| crystal | symmetry | functional | surface ionisation energy by HSE06 [eV] | surface electron affinity by HSE06 at the most stable face [eV] |
|---|---|---|---|---|
| ordered Sn₀.₅Ge₀.₅O₂(101) slab | P-42₁m | HSE06, as a correction to r2SCAN+rVV10 | 8.60 | 5.53 |